First-principles data

1. TaMo8 [I4/mmm]: PET-MAD-S 1.6 (machine-learned potential) K0 179 GPa